Computed values

| Compound | Space group | Case | Method | Surface electron affinity χ [eV] |
|---|---|---|---|---|
| AlCuTe2 | No. 6 | (001) slab, Te-terminated, with CuAl beneath, from the bulk band edges | HSE06 | 3.38 |
| Gd2Ti4O11 | C2/c | (001) surface, ending in 2 O over GdTiO, from the bulk band edges | HSE06 | 2.66 |
| Ga2GeTe | No. 122 | (101) slab, terminated by a half layer of Ga, with Te beneath, from the bulk band edges | r2SCAN+rVV10 | 3.95 |
| monoclinic GaAlO3 | C2/m | (100) surface, ending in O over AlO, from the bulk band edges | r2SCAN | 3.07 |
| CdMgTeSe | No. 160 | (10-14) slab, Mg-terminated, with Se beneath, from the bulk band edges | HSE06 | 3.67 |
| ordered Mg0.75Hg0.25Te | No. 215 | (210) slab, terminated by a half layer of Mg, with a half layer of Te, Mg (out of MgHg) and 2 Te beneath, from the bulk band edges | HSE06 | 4.42 |
| Ga2Mg2S2Se3 | No. 164 | atomically thin sheet, 1 layer | r2SCAN+rVV10 | 3.75 |
| WSc2Ba3O9 | No. 164 | (10-11) slab, ScO2-terminated, with BaO beneath, from the bulk band edges | r2SCAN | 1.46 |